* La8CdSn5 (space group I-4), temperature: 1880, phases: both: r²SCAN+rVV10 melting enthalpy ΔHm at 1880 K from first-principles molecular dynamics 242 kJ/mol, crystal-to-liquid volume change at 1880 K from ab initio molecular dynamics 0.70 %, density in the molten state at 1880 K (DFT-MD) 5.97 g/cm³, mean atomic diffusivity D in the liquid phase (AIMD, 1880 K) 2.9 10⁻⁵ cm²/s, liquid-phase Fermi-level density of states N(EF) at 1880 K from first-principles MD 0.96 per eV and atom, volume of the crystal at 1880 K from ab initio molecular dynamics 35.83 Å^3/atom
* Cd2ZnO3 (space group Imm2): r²SCAN constant-volume heat capacity at 50 K 36.6 J/(mol K), constant-volume heat capacity at 100 K 64.8 J/(mol K), constant-volume heat capacity at 200 K 105.6 J/(mol K), constant-volume heat capacity at 298 K 125.4 J/(mol K), constant-volume heat capacity at 600 K 142.8 J/(mol K), constant-volume heat capacity at 1000 K 147.0 J/(mol K)
* Hf2AsN (space group P63/mmc): r²SCAN energy above the convex hull 118 meV/atom, cohesive energy 6.51 eV/atom, DOS(EF) 0.14 per eV per atom, bare linear specific-heat coefficient γb 1.36 mJ/(mol K²), mass density 12.15 g/cm³, DFT+SOC formation energy -1.414 eV/atom
* CuYOSe (space group P4/nmm): r²SCAN constant-volume heat capacity at 50 K 30.8 J/(mol K), constant-volume heat capacity at 100 K 57.6 J/(mol K), constant-volume heat capacity at 200 K 80.0 J/(mol K), constant-volume heat capacity at 298 K 89.2 J/(mol K), constant-volume heat capacity at 600 K 96.8 J/(mol K), constant-volume heat capacity at 1000 K 98.8 J/(mol K)